Computed values

| Compound | Symmetry | Theory | Result |
|---|---|---|---|
| CaMg₃Ge₈ | R-3m | HSE06 | cell volume V (hexagonal axes, Z = 3) 782.6 Å³ |
| Bi2WO7 | Pc | r2SCAN+rVV10 | cell volume (20 atoms) 265.0 Å³ |
| Ca₅Bi₂O₂ | P4/mmm | PBEsol | unit cell volume (Z = 1) 212.1 Å³ |
| NbCo₉Al₂ | P4/mmm | r2SCAN | cell volume V (Z = 1) 141.4 Å³ |
| LiMgPtAl | F-43m | r2SCAN | unit cell volume (16 atoms) 238.1 Å³; volume per atom 14.88 Å³ |
| TiRuSi | Pnma | PBE | volume of the conventional unit cell 174.9 Å³; number of atoms in the cell 12; volume per atom 14.57 Å³ |
| AgAl₅S₈ | P4₃32 | HSE06 | volume of the unit cell (Z = 4) 1030 Å³ |
| orthorhombic LaScO3 | Pnma | PBEsol | unit cell volume (Z = 4) 262.1 Å³ |